Ba4PdP [C2/m] by r2SCAN+rVV10 → Ba 5d projected DOS at the Fermi level (states/eV per Ba atom) 0.53, Pd 4d projected DOS at the Fermi level (states/eV per Pd atom) 0.027, P 3p projected DOS at the Fermi level (states/eV per P atom) 0.18
trigonal Cd3 S2 Te1(11-20) slab [P3m1, No. 156], t_film = 10.7 Å by r2SCAN+rVV10 → specific surface energy 0.4 J/m2
MnCu4In [P63mc], (10-10) surface, 8.4 Å film by GGA-PBEsol (remark: doubtful: the result may have an error that comes from the set-up or the analysis) → maximum site-projected spin moment 3.954 Bohr magnetons
monoclinic ordered Ga0.5Al0.5S [C2/c, No. 15] by r2SCAN+rVV10 → nearest-neighbour bond length d(Al–S) 2.24 Å, nearest-neighbour bond length d(Ga–S) 2.81 Å
tetragonal Ru4 Sc5 Sn1 [P4/mmm, No. 123] by r²SCAN → electric field gradient Vzz at Sn -10.3 ×10²¹ V/m², Sn quadrupolar asymmetry parameter ηQ 0.00
monoclinic In1 La1 Se3 Zn1 [P2_1/m, No. 11] by r2SCAN+rVV10 → me* (DOS) 0.59 m_0, effective density of states at the conduction band edge at room temperature 1.1e+19 per cm³, energy separation to the next conduction band 0.11 eV, hole effective mass 0.97 m_0, mh* (DOS) 1.8 m_0, valence band effective density of states Nv at room temperature 5.9e+19 per cm³
trigonal Cu9 Ga2 Zn7 [P-31m, No. 162] by r²SCAN → calculated E_gap 0.0 eV
monoclinic Mn2 Mo1 P12(001) slab [C2/c, No. 15], top layer P, then Mn by r²SCAN → specific surface energy 1.6 J/m2
triclinic C14H14N4O4 [P-1, No. 2] by r2SCAN+rVV10 → occupation n_2p per C atom 2.6, centroid of the occupied C 2p PDOS (E_VBM = 0) -4.81 eV, occupation n_1s per H atom 0.6, centroid of the occupied H 1s PDOS (E_VBM = 0) -5.48 eV, occupation n_2p per O atom 4.6, centroid of the occupied O 2p PDOS (E_VBM = 0) -3.26 eV
monoclinic Al1 O12 P2 S1 Ta1 [Cc, No. 9] by r2SCAN shifted to the HSE06 gap → photon energy at which the direct absorption coefficient reaches 1 μm⁻¹ 5.33 eV, calculated absorption edge offset above Eg 0.16 eV, photon energy at which the direct absorption coefficient reaches 10 μm⁻¹ 5.57 eV, direct contribution to the absorption coefficient at 589 nm 0.00 per μm, ideal solar cell efficiency for a 0.5 μm thick absorber with direct absorption only 0.0 %
Sc8Co7Rh [Pm-3m] by r²SCAN → enthalpy of formation -0.4 eV/atom
lead (111)/RbSmO2 (0001) by r2SCAN+rVV10 (remark: this method failed a lab check: work of separation) → work of separation W_sep 0.271 J/m2
trigonal Cl6 Cs1 Li1 Pb1 [P312, No. 149] by r2SCAN+rVV10 shifted to the HSE06 gap → photon energy at which the direct absorption coefficient reaches 1 μm⁻¹ 3.05 eV, calculated absorption edge offset above Eg 0.08 eV, photon energy at which the direct absorption coefficient reaches 10 μm⁻¹ 3.17 eV, direct contribution to the absorption coefficient at 589 nm 0.00 per μm, ideal solar cell efficiency for a 0.5 μm thick absorber with direct absorption only 4.2 %
orthorhombic Cd1 Cr1 Cs2 S4 [Fddd, No. 70] by r2SCAN+rVV10 → enthalpy of formation -1.1 eV/atom
trigonal Mn2 O9 Sc1 Sr3 [P-3m1, No. 164] by r2SCAN+U → manganese site moment 2.48 Bohr magnetons
copper aluminum diselenide (110)/neodymium scandate (100) by r2SCAN+rVV10 → work of separation W_sep 1.46 J/m2, shortest interfacial contact distance 1.76 Å, interface dipole (ID) 1.41 eV
Ti2Pd3In2 [R-3m] by r²SCAN → net spin moment 0.0 μB/atom
Im-3m Mo(110) on F-43m SiC(110) by r2SCAN+rVV10 with HSE06 band edges (remark: this method failed a lab check: a barrier's change between two metals on one substrate) → barrier height ΦBn 0.29 eV, barrier height ΦBp 1.93 eV [experiment: Mo on SiC: Schottky barrier for electrons = 1.3 eV (300 K, n-type, highest reported value); Mo on SiC (6H): Schottky barrier for holes = 1.6 eV (300 K, p-type, I-V)]
chalcopyrite CuBSe2, palladium at the copper position (Pd_{Cu}), 25% Pd substitution by DD-RSH-CAM (remark: doubtful) → calculated maximum gap around the Fermi energy 1.104 eV
cubic C1 N3 Ti4 [Pm-3m, No. 221], neutral carbon vacancy (V_{C}), C-rich regime by r²SCAN → defect formation energy (no ionic relaxation) 1.25 eV, ΔM_net 0.0 Bohr magnetons
orthorhombic K1 O4 Sr1 V1 [Pnma, No. 62] by r²SCAN → energy above hull (E_hull) 0.0 meV/atom, atomization energy per atom 5.55 eV/atom, crystallographic density Dx 3.72 g/cm^3
monoclinic Gd1 Hf1 O6 Ta1 [P2_1/c, No. 14] by r²SCAN → cell volume per atom 13 Å^3/atom
Au4Cu [I4/mmm], (110) surface, 8.1 Å film by EV93 → vacuum work function 4.3 eV
orthorhombic Ba1 Ga4 O7 [Pmn2_1, No. 31], +0.5% (001) biaxial strain by HSE → lattice parameter along the a axis 13.33 Å, unit cell dimension b 5.331 Å, lattice parameter c 5.048 Å, crystallographic density Dx 4.890 g/cm^3, mean NN distance 1.884 Å, minimum first-shell distance around O 1.809 Å
orthorhombic Ba1 F5 Ni1 [P2_12_12_1, No. 19] by r2SCAN+U → G 26.7 GPa, Young's modulus 69.0 GPa, ν 0.29, crystallographic density Dx 5.10 g/cm^3, inverse volume compressibility 53.3 GPa, universal anisotropy factor AU 0.79
trigonal Al1 As2 In2 N1 [P3m1, No. 156] by GGA-PBEsol → enthalpy of formation 0.0 eV/atom
orthorhombic Ag3 Ga8 Mg3 [Immm, No. 71] by r²SCAN → α²F-weighted log-average phonon energy from r2SCAN 10.6 meV, r2SCAN London penetration depth λL in the clean limit 46 nm, r2SCAN superconducting coherence length in the clean limit 4064 nm, λep⟨(ħω)²⟩ with the r²SCAN functional 83 meV²
orthorhombic La1 S1 Se2 [Cmcm, No. 63] by r2SCAN+D4 → calculated band gap Eg of an isolated single layer 0.00 eV
monoclinic Bi2 K1 Sr1(101) slab [C2/m, No. 12] by r²SCAN → specific surface energy 0.2 J/m2
monoclinic Mo1 O12 P4 [C2/c, No. 15] by r2SCAN+U shifted to the HSE06 gap → static refractive index n(0) 1.76, high-frequency relative permittivity 3.08, 589 nm refractive index 1.83, long-wavelength Δn 0.146, birefringence at a wavelength of 589 nm 0.257, photon energy at which the direct absorption coefficient reaches 1 μm⁻¹ 2.58 eV
hexagonal ordered W0.25Mo0.75S2 [P6_3/mmc, No. 194], temperature: 300 by r2SCAN+rVV10 → four-phonon contribution to the total scattering rate of heat-carrying phonons at room temperature (BTE, r2SCAN) 1.4 %, r2SCAN BTE mean free path Λ50 at 50% thermal conductivity accumulation at room temperature 202.8 nm
Sr3CaSe4 [Cmmm], holes by HSE06 + spin-orbit coupling → thermoelectric power (TEP) at room temperature with doping of 1e+18 per cubic centimetre 493 μV K⁻¹, thermoelectric power (TEP) at room temperature with doping of 1e+19 per cubic centimetre 297 μV K⁻¹, thermoelectric power (TEP) at room temperature with doping of 1e+20 per cubic centimetre 124 μV K⁻¹, thermoelectric power (TEP) at room temperature with doping of 1e+21 per cubic centimetre 36 μV K⁻¹